Simulation summary

## a-Sb$_{24}$Se$_{76}$ (at.%)
r²SCAN+rVV10 results
remark: a learned potential made the glass
mass density: 4.839 g/cm³
mean bond length: 2.554 Å
formation energy: -0.0622 eV per atom

## tetragonal AgLi$_3$Sc$_4$Se$_8$ (space group I$\bar{4}$)
HSE06 results
ρ: 4.603 g/cm³
average nearest-neighbour interatomic distance: 2.588 Å
unit cell dimension a: 9.271 Å
lattice constant c: 7.893 Å
mean bond length at the Ag site for 4-fold coordination: 2.663 Å
mean bond length at the Li site for 4-fold coordination: 2.548 Å

## cubic Mo$_3$Si$_4$ (space group I$\bar{4}$3d)
r²SCAN results
ρ: 6.54 g/cm³
energy relative to competing phases: 530 meV per atom
cohesion energy: 5.00 eV per atom
N(E$_F$): 0.27 per eV per atom

## triclinic MoVNaO$_6$ (space group P1)
r²SCAN+rVV10 results
ρ: 4.09 g/cm³
cohesion energy: 5.53 eV per atom

## trigonal Zn$_2$CaP$_2$ (space group P$\bar{3}$m1)
r²SCAN results
ρ: 4.061 g/cm³
average nearest-neighbour interatomic distance: 2.525 Å
unit cell dimension a: 4.014 Å
lattice constant c: 6.822 Å
avg. NN distance at the P site (7 neighbors): 2.655 Å
lab value: a = 4.038, c = 6.836 Å (CaAl2Si2 type, X-ray diffraction)

## ScTa5Nb3 (space group Imm2)
r²SCAN results
ρ: 12.21 g/cm³
average nearest-neighbour interatomic distance: 2.798 Å
unit cell dimension a: 3.326 Å
b: 10.03 Å
lattice constant c: 10.02 Å
mean bond length at the Nb site for 8-fold coordination: 2.872 Å

## monoclinic AlMn$_5$Ti$_3$ (space group C2/m)
r²SCAN results
ρ: 5.71 g/cm³
cohesion energy: 3.93 eV per atom
N(E$_F$): 0.77 per eV per atom

## trigonal ZrSrSO$_6$ (space group P312)
r²SCAN results
ρ: 4.326 g/cm³
average nearest-neighbour interatomic distance: 1.822 Å
unit cell dimension a: 5.120 Å
lattice constant c: 5.189 Å
avg. NN distance at the S site (6 neighbors): 1.682 Å

## antiperovskite SnCo$_3$C
r²SCAN results
ρ: 9.13 g/cm³
energy relative to competing phases: 148 meV per atom
cohesion energy: 4.86 eV per atom
N(E$_F$): 0.33 per eV per atom

## a-Fe$_{73}$Ni$_9$B$_{18}$ (at.%)
r²SCAN results
remark: a learned potential made the glass
mass density: 7.47 g/cm³

## tetragonal BeZn$_3$Te$_4$ (space group I$\bar{4}$2m)
r²SCAN+rVV10 results
ρ: 5.57 g/cm³
energy relative to competing phases: 6 meV per atom
cohesion energy: 2.86 eV per atom

## orthorhombic HfAl$_2$ZnN$_4$ (space group Pmn2$_1$)
r²SCAN results
ρ: 6.21 g/cm³
cohesion energy: 5.61 eV per atom

## tetragonal MgBaGeTe$_4$ (space group I$\bar{4}$)
r²SCAN+rVV10 results
ρ: 4.90 g/cm³
energy relative to competing phases: 50 meV per atom
cohesion energy: 3.50 eV per atom

## SiTe (space group R3m)
HSE06+D3 results
ρ: 5.61 g/cm³
energy relative to competing phases: 242 meV per atom

## cubic SnPtNb$_6$ (space group Pm$\bar{3}$)
r²SCAN results
ρ: 10.09 g/cm³
average nearest-neighbour interatomic distance: 2.636 Å
unit cell dimension a: 5.235 Å
avg. NN distance at the Pt site (12 neighbors): 2.909 Å

## hexagonal barium zinc oxysulfide (BaZnOS) (space group P6$_3$mc)
r²SCAN results
ρ: 4.85 g/cm³
energy relative to competing phases: 66 meV per atom
cohesion energy: 4.31 eV per atom

## Ba2CoZnN2 (space group Pmmm)
PBEsol results
ρ: 6.246 g/cm³
average nearest-neighbour interatomic distance: 2.154 Å
unit cell dimension a: 3.552 Å
b: 3.837 Å
lattice constant c: 8.329 Å
avg. NN distance at the Zn site (2 neighbors): 1.918 Å

## a-(SiO$_2$)$_{0.837}$(Sc$_2$O$_3$)$_{0.163}$
a learned potential results
mass density: 2.523 g/cm³
atomic number density: 69.447 atoms/nm³
mean cation coordination number: 4.379

## Ga4SnSb2Se (space group I-4)
r²SCAN+rVV10 results
ρ: 5.43 g/cm³
energy relative to competing phases: 58 meV per atom
cohesion energy: 3.20 eV per atom

## orthorhombic bismuth antimonate (BiSbO$_4$) (space group Cmc2$_1$)
r²SCAN results
ρ: 8.199 g/cm³
average nearest-neighbour interatomic distance: 2.010 Å
unit cell dimension a: 3.951 Å
b: 14.82 Å
lattice constant c: 5.462 Å
avg. NN distance at the Sb site (6 neighbors): 1.981 Å

## cubic CdSb$_2$ (space group Pa$\bar{3}$)
r²SCAN results
ρ: 6.733 g/cm³
average nearest-neighbour interatomic distance: 2.855 Å
unit cell dimension a: 7.055 Å
minimum nearest-neighbour distance for Cd: 2.949 Å

## amorphous Al75La18Hf7 oxide
r²SCAN+rVV10 results
remark: a learned potential made the glass
mass density: 4.47 g/cm³

## orthorhombic Sc$_2$FeYO$_6$ (space group Ibca)
r²SCAN+U results
ρ: 4.47 g/cm³
energy relative to competing phases: 84 meV per atom

## hexagonal NbSn$_2$Se$_2$ (space group P6$_3$/mmc)
rev-vdW-DF2 results
ρ: 6.64 g/cm³
energy relative to competing phases: 36 meV per atom
N(E$_F$): 0.48 per eV per atom

## trigonal AlCo$_8$Ti$_3$ (space group P3m1)
r²SCAN results
remark: doubtful
ρ: 7.214 g/cm³
average nearest-neighbour interatomic distance: 2.450 Å
unit cell dimension a: 4.707 Å
lattice constant c: 7.701 Å
first-shell ⟨d⟩ at the Co site: 2.533 Å

## rhombohedral Ti$_2$ScLiO$_6$ (space group R3)
r²SCAN results
ρ: 3.84 g/cm³
cohesion energy: 6.53 eV per atom

## Lu2O3 (space group Ia-3)
r²SCAN results
ρ: 9.51 g/cm³
energy relative to competing phases: -601 meV per atom
cohesion energy: 7.30 eV per atom
lab value: density = 9.42 g/cm³ (theoretical density)

## orthorhombic SnCa$_2$S$_4$ (space group Cmcm)
r²SCAN+rVV10 results
ρ: 2.88 g/cm³
energy relative to competing phases: 147 meV per atom
cohesion energy: 4.38 eV per atom
lab value: SnCa2S4 (orthorhombic, Pnma): density = 2.9256 g/cm³ (calculated from X-ray cell)

## Fe4DyGe2 (space group P42/mnm)
r²SCAN results
ρ: 8.33 g/cm³

## tetragonal CoMnAsF (space group P4mm)
r²SCAN+rVV10 results
ρ: 6.34 g/cm³
energy relative to competing phases: 86 meV per atom
cohesion energy: 4.29 eV per atom
N(E$_F$): 0.29 per eV per atom

## tetragonal AlLi$_2$BSe$_4$ (space group I$\bar{4}$)
r²SCAN results
ρ: 3.710 g/cm³
average nearest-neighbour interatomic distance: 2.240 Å
unit cell dimension a: 5.781 Å
lattice constant c: 9.846 Å
avg. NN distance at the Li site (4 neighbors): 2.562 Å

## amorphous Hf70Ta12Zr10La8 oxide
r²SCAN+rVV10 results
remark: a learned potential made the glass
mass density: 8.67 g/cm³